Computed values

Calculations on Li2HgGeSe4 (I-42m) with r²SCAN+rVV10 yield a rms displacement along one axis at 298 K (Li) of 0.160 Å, a rms displacement along one axis at 298 K (Hg) of 0.168 Å, a rms displacement along one axis at 298 K (Ge) of 0.111 Å and a rms displacement along one axis at 298 K (Se) of 0.129 Å.

With r²SCAN+U+rVV10, we obtain for NiSnBr6 (P-31c) a field gradient Vzz (Br) of 31.5 ×10²¹ V/m², a field gradient's asymmetry (Br) of 0.96, a quadrupole coupling size (Br) of 235 MHz and a highest NQR line (Br) of 134 MHz.